When beta-CaP₂O₆ is calculated with r²SCAN shifted to the HSE06 gap, the refractive index in the long-wavelength limit is 1.60, the high-frequency dielectric constant is 2.54, the refractive index at 589 nm is 1.61, the static electronic birefringence is 0.008, the optical birefringence at 589 nm is 0.008 and the Abbe number is 82. When CaP2O6 (P21/c) is measured, the refractive index is 1.587 (β, at 589 nm, middle principal value). When C14H24O2 (P21) is calculated with r²SCAN+rVV10 shifted to the HSE06 gap, the refractive index in the long-wavelength limit is 1.62, the high-frequency dielectric constant is 2.62, the refractive index at 589 nm is 1.63, the static electronic birefringence is 0.028, the optical birefringence at 589 nm is 0.030 and the Abbe number is 66.